a-Ni63Al29Ta8 / r2SCAN (remark: a learned potential made the glass; some cells are partly ordered; not converged) / thermopower S at T = 300 K: -0.3 μV K⁻¹
a-Ni50Ti28B22 / r2SCAN (remark: a learned potential made the glass; not converged) / thermopower S at T = 300 K: 0.8 μV K⁻¹
a-Zr65Ni35 / r2SCAN (remark: a learned potential made the glass; not converged) / thermopower S at T = 300 K: 1.0 μV K⁻¹